Simulation summary

Task: estimate the PBE result for C40 niobium disilicide [#180].
Answer: conventional cell volume (Z = 3) 132.4 Å³ and volume per atom 14.71 Å³

Q: What does PBE give for Ga2Al2N3As [#156]?
A: The conventional cell volume is 108.7 Å³, the number of formula units Z is 1 and the volume per atom is 13.59 Å³.

Q: What does PBEsol give for PdCuAsS [P4/nmm]?
A: The conventional cell volume is 161.4 Å³ and the number of formula units Z is 2.

Task: estimate the r²SCAN+U result for K4V2O7 (potassium pyrovanadate) [#12].
Answer: conventional cell volume 490.1 Å³ and number of formula units Z 2

Q: What does r²SCAN+rVV10 give for SrNiSi2 [C2/m]?
A: The conventional cell volume (8 atoms) is 150.0 Å³.

Q: What does r2SCAN give for Ta2TiC3 [#164]?
A: The conventional cell volume (Z = 1) is 64.98 Å³.

Task: estimate the r²SCAN+U result for K3CoF6 [C2/m].
Answer: conventional cell volume 325.8 Å³ and number of formula units Z 2

Q: What does r2SCAN give for CeRuSiH [P4/nmm]?
A: The conventional cell volume (Z = 2) is 129.6 Å³.